Calculations on GaAl3N4 in Cm with DFT-r2SCAN yield a specific heat at 300 K of 0.609 J/(g K).
With DFT-r2SCAN, we obtain for Nb4O5 in P4_2/nmc a specific heat at 300 K of 0.388 J/(g K).
With DFT-r2SCAN, we obtain for Cu2HgSiS4 in I-42m a specific heat at 300 K of 0.372 J/(g K).
With DFT-r2SCAN, we obtain for chalcopyrite copper aluminum sulfide a specific heat at 300 K of 0.564 J/(g K).
Calculations on Cu2ZnSnS4 in I-4 with DFT-r2SCAN yield a specific heat at 300 K of 0.419 J/(g K).
Calculations on γ-yttrium pyrosilicate in P2_1/c with DFT-r2SCAN yield a specific heat at 300 K of 0.545 J/(g K).
Calculations on double perovskite Y2CoMnO6 with r2SCAN+U yield a specific heat at 300 K of 0.508 J/(g K).
Calculations on CaRhF6 in R-3 with DFT-r2SCAN yield a specific heat at 300 K of 0.658 J/(g K).